{"formula": "amorphous Sb-Se-In (32 at.% Se and 13 at.% In, balance Sb)", "xc": "r2SCAN+rVV10", "remark": "a learned potential made the glass", "density [g/cm³]": 5.875, "Young's modulus E [GPa]": 32.711, "average CN": 3.160, "mean bond length ⟨d⟩ [Å]": 2.807, "per-atom formation energy [eV atom⁻¹]": -0.123}
{"formula": "Sc₃CrB₇", "sg": "Cmcm", "xc": "DFT-r2SCAN", "net spin moment [μB per atom]": 0.00}
{"formula": "Ti₃WMo₂B₄", "sg": "Amm2", "xc": "DFT-r2SCAN", "density [g/cm³]": 8.22, "energy above the convex hull of competing phases [meV/atom]": 8, "cohesive energy per atom [eV atom⁻¹]": 6.51, "density of states at the Fermi level [per eV per atom]": 0.26}
{"formula": "LaCuOTe", "sg": "P4/nmm", "xc": "DD-r2SCANH", "calculated minimum direct band gap [eV]": 2.368, "lab value": "band gap 2.3 eV (ZrCuSiAs type)"}
{"formula": "SnGeSi4", "sg": "P3m1", "xc": "DFT-PBEsol", "min. optical phonon freq. at Γ (imag. as negative) [cm-1]": 56.53, "mean κ_lat (T = 300 K) [W/m·K]": 39.43, "lattice thermal conductivity κ⊥ (normal to c) at room temperature [W/m·K]": 44.83, "phonon thermal conductivity along the c-axis at room temperature [W/m·K]": 28.64, "directionally averaged lattice thermal conductivity at room temperature without isotope scattering [W/m·K]": 45.50}
{"formula": "SrCaSe₄", "sg": "P4/nbm", "xc": "TASK", "E_onset (α = 10 μm⁻¹) [eV]": 2.893, "reflectance (589 nm) [%]": 19.21, "RI at 589 nm": 2.560, "Im(ñ) at 589 nm": 0.000, "RI at 193 nm": 1.891, "Im(ñ) at 193 nm": 1.207}
{"formula": "Zr₄AgSi₄", "sg": "C2/m", "xc": "DFT-r2SCAN", "imaginary part of the interband dielectric function at 3 eV": 13, "imaginary part of the interband dielectric function at 5 eV": 11}
{"formula": "YMoN3", "sg": "P21/m", "xc": "DFT-r2SCAN", "elastic stiffness C46 [GPa]": -7.8}
{"formula": "Zn₂Hg₂STe₃", "sg": "Cm", "xc": "DFT-PBEsol", "lattice constant a [Å]": 7.511, "unit cell dimension b [Å]": 4.341, "c-axis length [Å]": 14.36, "density [g/cm³]": 6.820, "average nearest-neighbour interatomic distance [Å]": 2.565, "average nearest-neighbor distance for sulfur atoms [Å]": 2.307}
{"formula": "NbRuAl", "sg": "Cmcm", "xc": "DFT-PBEsol", "intrinsic resistivity at 300 K [μΩ·cm]": 44.7}
{"formula": "I41md TaAs(001) on I4/mmm CaO2(001)", "xc": "r2SCAN+rVV10", "minimum interfacial distance [Å]": 1.95}
{"formula": "LiAlSn2O6", "sg": "R3", "xc": "SevenNet-0+D3(BJ) (machine-learned potential)", "formation energy per atom [eV atom⁻¹]": -2.18}
{"formula": "Y₂Au₂Al₃", "sg": "C2/m", "xc": "DFT-r2SCAN", "elastic stiffness C46 [GPa]": -4.1}
{"formula": "LiNp₄O₁₂", "sg": "P1̄", "xc": "r2SCAN+U", "zz component of the Li electric-field-gradient tensor in its principal axis system [×10²¹ V/m²]": 0.32, "asymmetry parameter η of the Li EFG tensor": 0.34, "unsigned quadrupole coupling constant (QCC) of Li [MHz]": 0.305, "Li NQR frequency ν_NQR (highest line) [MHz]": 0.156}
{"formula": "YMnW₂O₈", "sg": "P1", "xc": "r2SCAN+U shifted to the HSE06 gap", "refractive index at 589 nm for light polarized at 40° to b": 2.11, "principal refractive index at 589 nm (41° from a)": 2.39, "principal index of refraction at λ = 589 nm with vibration direction 22° from c": 2.45}
{"formula": "Sr₃CaCu", "sg": "P2₁/m", "xc": "DFT-r2SCAN", "worst-axis resistivity scaling figure of merit ρ0 × λ [×10⁻¹⁶ Ω m²]": 43.0, "transport spin polarisation [%]": -1}